V2ZnPd5 in I4/mmm, #139 was studied in DFT-PBEsol, where its formation energy per atom equals -0.23 eV/atom. Within r²SCAN+rVV10, KEuPS4 in Pnma, #62 is found to have a formation energy per atom of -1.35 eV/atom. Hf2ZnIn in P4/mmm, #123 was studied in rev-vdW-DF2 (remark: doubtful: it includes the strain energy of another functional's geometry), where its formation energy per atom equals -0.18 eV/atom. ScMgNiPd in F-43m, #216 was studied in DFT-r2SCAN, where its formation energy per atom equals -0.55 eV/atom. Within r²SCAN+rVV10, Li4NpO5 in I4/m, #87 is found to have a formation energy per atom of -2.65 eV/atom. Sr2Al2Si2P3N3 in P1 was studied in DFT-r2SCAN, where its formation energy per atom equals -1.01 eV/atom. Within r²SCAN+rVV10, C4H14MoN2S4 in P-1 is found to have a formation energy per atom of -0.31 eV/atom. Cs2Pu3O8(SeO3)2 in P-1, #2 was studied in r²SCAN+U, where its formation energy per atom equals -2.19 eV/atom. Within DFT-r2SCAN, Ti2PdPtGa2 in P-6m2, #187 is found to have a formation energy per atom of -0.79 eV/atom. Within r²SCAN+SOC, K4NaLi3S2Se2 in Fmm2 is found to have a formation energy per atom of -1.38 eV/atom. Na2Mg5(PO4)4 in P-1 was studied in DFT-r2SCAN, where its formation energy per atom equals -2.78 eV/atom. Within r²SCAN+U, BaCr10O15 in Cmce, #64 is found to have a formation energy per atom of -2.34 eV/atom. Within r²SCAN+rVV10, La4RuBi2 in I4/mmm is found to have a formation energy per atom of -0.80 eV/atom. NaLuTe2 in R-3m, #166 was studied in PET-MAD-S 1.6 (machine-learned potential), where its formation energy per atom equals -1.52 eV/atom. GeSi in P21 was studied in DFT-r2SCAN, where its formation energy per atom equals 0.01 eV/atom. Within DFT-r2SCAN, Pt9Cu2Ag in P4/mmm, #123 is found to have a formation energy per atom of -0.09 eV/atom. KNaCd2Sb2 in P-3m1, #164 was studied in BEEF-vdW (remark: doubtful: it includes the strain energy of another functional's geometry), where its formation energy per atom equals -0.34 eV/atom. Sr2TaNb4O9 in P4/mmm, #123 was studied in DFT-r2SCAN, where its formation energy per atom equals -2.82 eV/atom. Ta6W5Fe in Immm, #71 was studied in DFT-r2SCAN, where its formation energy per atom equals -0.07 eV/atom. Within r²SCAN+rVV10, NaPbYBr6 in P-31c, #163 is found to have a formation energy per atom of -1.68 eV/atom. Within OFR2, Sc2TiO in P6_3/mmc, #194 is found to have a formation energy per atom of -1.49 eV/atom. Within BEEF-vdW, TaCo4Cu in F-43m, #216 (remark: doubtful: it includes the strain energy of another functional's geometry) is found to have a formation energy per atom of -0.02 eV/atom. Within r²SCAN+U, V2O3F3 in P1 is found to have a formation energy per atom of -2.67 eV/atom. Ta3VMn2 in P4/mmm was studied in DFT-r2SCAN, where its formation energy per atom equals -0.09 eV/atom. Within DFT-r2SCAN, TaMo6 in I4/mmm, #139 is found to have a formation energy per atom of -0.08 eV/atom. Within DFT-r2SCAN, Ga5P2As2Sb in C2, #5 is found to have a formation energy per atom of -0.41 eV/atom. Measurements on RhSi (P213) find a formation enthalpy of -122.17 kJ/mol. Within DFT-r2SCAN, RhSi in P2_1/c, #14 is found to have a formation energy per atom of -0.82 eV/atom. ZnInGe in P4/nmm, #129 was studied in DFT-r2SCAN, where its formation energy per atom equals 0.20 eV/atom. Within r²SCAN-L, RbSrRhF6 in P312, #149 is found to have a formation energy per atom of -2.71 eV/atom. TaIr3Al2 in P4/mmm, #123 was studied in DFT-r2SCAN, where its formation energy per atom equals -0.98 eV/atom. AgAl2OCl5 in Pbca, #61 was studied in DFT-r2SCAN, where its formation energy per atom equals -1.83 eV/atom. Within DFT-r2SCAN, KPtGa6 in P4/nbm, #125 is found to have a formation energy per atom of -0.22 eV/atom.